| Crystal | Space group | Method | Remark | Result |
|---|---|---|---|---|
| cubic TiV4O12 | P2_13 | r2SCAN | - | volume of the unit cell (Z = 4) 1066 Å³; volume per atom 15.67 Å³ |
| tetragonal Mg2AgAlTe4 | I-42m | HSE06 | - | conventional cell volume (Z = 2) 516.0 Å³; volume per atom 32.25 Å³ |
| trigonal CuFeOSe | P3m1 | PBE | not the ground state | unit-cell volume 62.80 Å³; number of atoms in the cell 4; volume per atom 15.70 Å³ |
| TaVPd2 | P4mm | r2SCAN | - | unit-cell volume 61.53 Å³; number of atoms in the cell 4 |